Simulation summary

With r²SCAN+rVV10, we obtain for HfRhBi (F4̄3m) a formation energy from the elements of -0.74 eV per atom.

Calculations on Sc₂FeZn₃ (R3̄m) with DFT (r2SCAN) yield a single-crystal elastic constant C11 of 159 GPa, a single-crystal elastic constant C12 of 59.5 GPa, a single-crystal elastic constant C13 of 57.3 GPa, a single-crystal elastic constant C33 of 179 GPa, a single-crystal elastic constant C44 of 53.1 GPa and a single-crystal elastic constant C14 of 8.5 GPa.

Calculations on Ba₃(PO₄)₂ (P2₁/c) with DFT (r2SCAN) yield an incompressibility of 29 GPa.

With DFT (PBEsol), we obtain for MgZnLa4N4 (Cmmm) a volume of 18.1 Å³/atom.

Calculations on ZrGe (Cmcm) (no spin) with DFT (r2SCAN) yield a volumetric mass density of 7.25 g cm⁻³, an energy of cohesion of 5.65 eV per atom and a D(EF) of 0.293 per eV per atom.

With DFT (r2SCAN), we obtain for SnGeP2 (Ima2) a worst-axis ρ0λ of 74.7 ×10⁻¹⁶ Ω m².

Calculations on BiGaTeO6 (P312) with DFT (r2SCAN) yield a frequency of the most intense Raman mode of 705 1/cm, a % of total integrated Raman intensity in the dominant peak of 59, a scattering efficiency of the strongest Raman line of 490 ×10⁻⁹ per cm per sr, a Raman scattering efficiency dS/dΩ summed over all modes of 830 ×10⁻⁹ per cm per sr and an isotropic average of the electronic dielectric tensor of 4.66.

Calculations on a NiTe₂(0001)/CaCO₃(0001) junction with r²SCAN+rVV10 yield a shortest film–substrate distance of 2.84 angstrom and an interfacial dipole of 0.123 eV.

With r²SCAN with HSE06 band edges, we obtain for an O-site vacancy in LiTaO₂ (P6₃/mmc) (in the growth that favours it most) an energy of formation for net charge 0 with the electron chemical potential at the VBM of 1.30 eV, an energy of formation for net charge -1 with the electron chemical potential at the VBM of 3.28 eV and an energy of formation for net charge -2 with the electron chemical potential at the VBM of 5.74 eV.

With DFT (r2SCAN), we obtain for BaBiO₃ (Pm3̄m) a single-crystal elastic constant C11 of 235 GPa, a single-crystal elastic constant C12 of 65.8 GPa and a single-crystal elastic constant C44 of 54.2 GPa.

With DFT (r2SCAN), we obtain for the (001) surface plane of Ba₃Ti₂O₇ (I4/mmm) (outermost layer BaO, subsurface TiO₂) an average surface stress (fxx + fyy)/2 (positive in tension) of 1.1 N/m.

With SevenNet-0 (machine-learned potential), we obtain for CuAl₄Si (I4₁/amd) a volume of 16.9 Å³/atom.

Calculations on Sm on Ba's site in scheelite-type BaWO4 (I41/a) with r²SCAN with HSE06 band edges (remark: further charges may be stable) yield an E_ZPL (hole capture, initial charge 0) of 4.86 eV, a lattice relaxation energy for hole capture by the 0 charge state of 1.20 eV, a mean phonon energy ħω for hole capture at q = 0 of 73 meV, a lower-bound Huang-Rhys factor for capture of a hole by the defect with charge 0 of 16.6, a classical energy barrier for hole capture by multiphonon emission at charge 0 of 2.78 eV and an emission maximum assuming radiative hole capture by a center of charge 0 of 3.66 eV.

Calculations on In₃AlBi₄ (Pm) with DFT (r2SCAN) yield a volume of 36.9 Å³/atom.

Calculations on ZrGeO (Cmcm) with DFT (r2SCAN) yield a volumetric mass density of 6.62 g cm⁻³, an energy of cohesion of 6.02 eV per atom and a D(EF) of 0.241 per eV per atom.

With DFT (r2SCAN), we obtain for NaZr3O2N2 (P63/mmc) a formation energy from the elements of -2.34 eV per atom.

Calculations on Rb₄SSe (P4/mmm) with DFT (r2SCAN) yield a static dielectric constant ε0 of 5.8.

With r²SCAN + spin-orbit coupling, we obtain for holes in Hg4Te3S (P-4m2) (remark: The undoped crystal's own electrons and holes change the coefficient by 10 μV/K or more up to 10¹⁹ per cm³ at 300 K, up to 10²⁰ at 600 K and up to 10²⁰ at 900 K, and the second set's often at heavier doping and lower temperature too. Those values, of which some even have their sign reversed, hang on the gap, and on giving electrons and holes the same relaxation time. r2SCAN usually makes a gap too narrow) a thermoelectric power at 900 K and a carrier density of 1e+18 cm⁻³ of -56 μV K⁻¹, a thermoelectric power at 900 K and a carrier density of 1e+19 cm⁻³ of -29 μV K⁻¹, a thermoelectric power at 900 K and a carrier density of 1e+20 cm⁻³ of 140 μV K⁻¹ and a thermoelectric power at 900 K and a carrier density of 1e+21 cm⁻³ of 90 μV K⁻¹.

With DFT (r2SCAN), we obtain for Ta₂NbW₈ (C2/m) a calculated band gap including spin-orbit coupling of 0.00 eV.

Calculations on KZr₂N₃ (P3̄m1) with DFT (r2SCAN) yield a formation energy from the elements of -1.55 eV per atom.

With r²SCAN+U, we obtain for CuNi₂TeO₆ (P1) a net magnetic moment μ of 0.10 μB/atom.

Calculations on rocksalt LiCl (Fm3̄m) with r²SCAN0 yield a formation energy from the elements of -2.11 eV per atom. When it is measured, the formation enthalpy is -408 kJ/mol (298 K).

Calculations on KRhAs₂O₇ (P1̄) with DFT (r2SCAN) yield a me* at 8° from b of 0.70 m0, an effective electron mass at 20° to the ab-plane normal of 3.2 m0 and an effective electron mass at 22° to the a direction of 14 m0.

With r²SCAN+U, we obtain for RbCr(SO₄)₂ (P3̄) an incompressibility of 31 GPa.